Simulation summary

Crystal  Symmetry  System  Theory  Remark  Result
orthorhombic Hg3Rb2S4  No. 72  vacancy on the mercury sublattice (VHg), Wyckoff site 8g, x = 0, y = 0.34, z = 0.25  r²SCAN+rVV10 with HSE06 band edges  further charges may be stable  zero phonon line (electron capture at charge +2) 1.58 eV; relaxation energy (electron capture at charge +2) 1.51 eV; mean phonon energy (electron capture at charge +2) 15 meV; lower bound on the Huang Rhys factor (electron capture at charge +2) 99.7; classical barrier to nonradiative capture (electron capture at charge +2) 0.00 eV
Rb4MgCd3Cl12  Im-3m  -  r²SCAN+rVV10  -  energy above hull 21 meV/atom; cohesive energy 3.17 eV/atom; density 3.48 g/cm³
Ga4GeSb2Se  I-42m  -  r²SCAN+rVV10 and r²SCAN  -  electron Frohlich coupling 0.048; electron polaron binding 1.2 meV; electron polaron mass 0.034 m_e; hole Frohlich coupling 0.137; hole polaron binding 3.4 meV; mean longitudinal polar phonon 25 meV
monoclinic NpCu2K2Se4  No. 12  -  r²SCAN+rVV10  -  mean Bader charge (K) 0.80 e; mean Bader charge (Cu) 0.36 e; mean Bader charge (Np) 1.84 e; mean Bader charge (Se) -1.04 e
tetragonal Al5In3Ba2  No. 115  -  r2SCAN  -  states at the Fermi level per eV per atom of its element (Ba 5d) 0.19; states at the Fermi level per eV per atom of its element (In 5s) 0.039; states at the Fermi level per eV per atom of its element (In 5p) 0.17; states at the Fermi level per eV per atom of its element (Al 3p) 0.17
Li2PdSe2  Cmc21  -  HSE06  -  calculated least direct gap 1.96 eV; calculated band gap with spin-orbit coupling 1.34 eV
Yb2Ti2O7  Fd-3m  -  HSE06  -  calculated band gap 4.15 eV
trigonal Zn2Cd3MgSe6  No. 156  biaxial ε∥ = +2.4%, (11-20) plane  PET-OMat-S (machine-learned potential)  -  lowest optical phonon at the zone centre (negative if imaginary) 23.90 cm⁻¹
SrCaLaSbO6  Pc  at 600 K  r2SCAN  -  frequency below which heat is carried (50%) 49 cm-1; frequency below which heat is carried (90%) 133 cm-1
monoclinic Hg8Cu16AgSi7Te24S8  No. 8  (110) surface plane  r²SCAN+rVV10  -  surface energy 0.45 J/m2
orthorhombic RhMo2Ta3  No. 65  -  r2SCAN  -  interband ε2 (3 eV) 17; interband ε2 (5 eV) 16
monoclinic Sn5MnSe6  No. 12  (001) surface plane, terminated by half a plane of Sn over Se  r²SCAN+rVV10  -  surface energy 0.38 J/m2
KSnF3  P-1  -  r2SCAN  -  mean Bader basin volume (K) 19.2 Å³; mean Bader basin volume (Sn) 26.3 Å³; mean Bader basin volume (F) 15.9 Å³
Ni2BiPTe2  Pm  -  LDA  -  density of states within about 0.4 eV of the Fermi level 0.524 states/eV per atom; energy of mixing from NiPTe and NiBiTe in the P3m1 structure 11.56 meV/atom
monoclinic Ga2Te5  No. 9  -  r²SCAN+rVV10 and r²SCAN  -  elastic constant (C44) 11.3 GPa; elastic constant (C55) 7.1 GPa; elastic constant (C66) 17.9 GPa; elastic constant (C15) 0.1 GPa; elastic constant (C25) 0.1 GPa; elastic constant (C35) 0.2 GPa
monoclinic Cr2Sm2C3  No. 12  (100) surface plane, terminated by half a plane of C over Sm  r2SCAN  -  work function 3.51 eV
Sc5Si3 on GaP(110)  -  -  r2SCAN  -  interface energy -0.63 J/m²
trigonal VCrNaCl6  No. 163  -  r²SCAN+U shifted to the HSE06 gap  -  calculated onset above band gap 0.01 eV; onset of direct absorption at 10 per μm 2.04 eV; direct absorption at 589 nm 26 per μm; efficiency of an ideal solar cell 0.5 μm thick by direct absorption 8.8 %
orthorhombic Al8Ir2W  No. 71  -  r2SCAN  -  energy of formation -0.58 eV/atom
SiP2O7  R-3  -  diffusion Monte Carlo on cohesion (with LDA's fixed nodes, against r²SCAN)  -  correction by diffusion Monte Carlo to the cohesive energy -0.01 eV per atom
rhombohedral InBiSe3  No. 160  -  a photodiode's simulation (drift-diffusion, with HSE06's gap and carriers and r²SCAN+rVV10's spectrum)  -  photodiode bandwidth 12.58 GHz; bandwidth-efficiency product 12.02 GHz; saturation current density 7663.4 A/cm²; quantum efficiency at 850 nm 96 %
Cs2As3  Fmmm  -  HSE06  -  calculated least direct gap 1.00 eV; calculated band gap with spin-orbit coupling 0.95 eV
rhombohedral Co10Fe4CrGe5  No. 166  -  r²SCAN + SOC  -  magnetic anisotropy constant 0.037 MJ/m³; magnetic anisotropy energy 0.0036 meV per magnetic atom; magnetic anisotropy field 0.066 T; magnetic hardness parameter 0.15; bound on the energy product 70 kJ/m³; spin magnetisation 1.41 T
tetragonal CuBiGdO4  No. 107  -  r²SCAN+U+rVV10  -  energy above hull 31 meV/atom; density 8.78 g/cm³; formation energy with spin-orbit coupling -2.010 eV/atom
Ba2Ag3InAl4  P-4m2  -  r2SCAN  -  quadrupole coupling size (In) 144 MHz; highest NQR line (In) 24.0 MHz
Hg-doped Co at 400 K  -  -  r2SCAN  -  free energy of segregation to grain boundaries -0.961 eV; segregation energy at the deepest site -1.405 eV; volume added per dissolved atom 9.126 Å³
orthorhombic Ca4SeTe3  No. 65  uniaxially strained by -3% along [010]  HSE06  -  calculated smallest direct gap 2.255 eV
tetragonal Cu2HoSi2  No. 139  -  r2SCAN  -  shear modulus 80.5 GPa; Young's modulus 200 GPa; Poisson ratio 0.24; density 7.52 g/cm³; hydrostatic bulk modulus 128 GPa; universal anisotropy index 0.15
orthorhombic RuWV4  No. 65  -  r2SCAN  -  unscreened plasma energy of free electrons 5.64 eV; least unscreened plasma energy over polarisations 5.09 eV; lowest plasmon 10.84 eV; sunlight absorbed by an opaque piece 35 %; daylight through a 10 nm film 11 %; width of hyperbolic range 0.00 eV
titanite-type NaFeAsO4F  -  -  r²SCAN+U  -  energy above hull 0.0 meV/atom; density 4.05 g/cm³
TaPd2Ni  P4/mmm  -  r²SCAN-L  -  energy of formation -0.18 eV/atom
monoclinic LuYO4  No. 8  -  r2SCAN  -  largest Pockels coefficient 0.69 pm/V; largest n3r 5.74 pm/V; largest n3r over the permittivity along the field 0.52 pm/V